Calculated properties

Q: What does vdW-DF2 give for Fe2MnGeN (I4/mcm) (remark: not the ground state)?
A: The calculated E_gap is 0.00 eV.

Q: What does DFT (r2SCAN) give for B on Be's site next to B on Be's site in wurtzite BeO (P63mc)?
A: The E(2+/0) - E_VBM is 5.25 eV, the E(0/1-) - E_VBM is 6.62 eV and the E(1-/2-) - E_VBM is 7.08 eV.

Q: What does DFT (r2SCAN) give for a (001) slab of Cs2RbCo(CN)6 (P2_1/c) (terminated by half a layer of Cs2N2, with C beneath)?
A: The occupied surface-state energy relative to the VBM is 0.22 eV and the half the trace of the surface stress tensor (tensile positive) is 0.0 N/m.

Task: estimate the r2SCAN+U+rVV10 result for CoCrCl6 (C2).
Answer: net magnetic moment μ 0.38 μ_B/atom